Task: estimate the DFT-r2SCAN result for Na2S (P3m1).
Answer: total magnetic moment per atom 0.0 Bohr magnetons per atom

Q: What does r2SCAN+rVV10 give for K$_{5}$CuSb$_{2}$ (P6$_{3}$/mmc, #194)?
A: The total magnetic moment per atom is 0.0 Bohr magnetons per atom.

Q: What does DFT-r2SCAN give for Mg$_{7}$Mo$_{5}$Rh$_{8}$ (P4/mmm, #123)?
A: The total magnetic moment per atom is 0.0 Bohr magnetons per atom.

Task: estimate the r2SCAN+rVV10 result for RbSbSe$_{2}$ (P$\bar{1}$, #2).
Answer: total magnetic moment per atom 0.0 Bohr magnetons per atom

Q: What does r2SCAN+rVV10 give for LaI (Fm$\bar{3}$m, #225)?
A: The total magnetic moment per atom is 0.0 Bohr magnetons per atom.

Task: estimate the r2SCAN+rVV10 result for La3BN (P3m1) (remark: the magnetic order is undecided).
Answer: total magnetic moment per atom 0.0 Bohr magnetons per atom

Task: estimate the r2SCAN+U+rVV10 result for K$_{2}$Co$_{3}$O$_{6}$ (P1, #1).
Answer: total magnetic moment per atom 0.0 Bohr magnetons per atom

Task: estimate the r2SCAN+U result for Li3FeF6 (C2) (remark: the magnetic order is undecided).
Answer: total magnetic moment per atom 0.0 Bohr magnetons per atom

Task: estimate the DFT-r2SCAN result for Sc$_{3}$ZrAs$_{3}$S (P4/mmm, #123).
Answer: total magnetic moment per atom 0.0 Bohr magnetons per atom

Q: What does DFT-r2SCAN give for KInCl$_{3}$F (P6$_{3}$22, #182)?
A: The total magnetic moment per atom is 0.0 Bohr magnetons per atom.

Q: What does r2SCAN+rVV10 give for PbGd4O4Br (P42/mmc)?
A: The total magnetic moment per atom is 0.0 Bohr magnetons per atom.

Task: estimate the r2SCAN+rVV10 result for PON (C2/m, #12).
Answer: total magnetic moment per atom 0.0 Bohr magnetons per atom

Task: estimate the r2SCAN+rVV10 result for Li$_{3}$BiS$_{3}$ (P4/nmm, #129).
Answer: total magnetic moment per atom 0.0 Bohr magnetons per atom

Q: What does DFT-r2SCAN give for TlAg$_{2}$S$_{2}$ (I4/mmm, #139)?
A: The total magnetic moment per atom is 0.0 Bohr magnetons per atom.

Task: estimate the DFT-r2SCAN result for LiPd$_{2}$Pb (Fm$\bar{3}$m, #225).
Answer: total magnetic moment per atom 0.0 Bohr magnetons per atom

Task: estimate the DFT-r2SCAN result for SrNi (Cmcm).
Answer: total magnetic moment per atom 0.0 Bohr magnetons per atom